First-principles data

Task: estimate the r2SCAN+rVV10 result for Ba2NdAlO5 [P21] (remark: 4f moments left out).
Answer: total magnetic moment 0.00 μB/formula unit

Q: What does DFT (r2SCAN) give for LiMgTa4O12 [Cmmm]?
A: The magnetic moment per formula unit is 0.00 μB.

Q: What does DFT (PBE) give for CoNi2Pd [P3m1] (remark: another spin order may be lower)?
A: The total magnetic moment per formula unit is 3.54 μB.

Q: What does DFT (r2SCAN) give for Ca4Zr3V8WO32 [Cm]?
A: The magnetic moment per formula unit is 0.00 μB.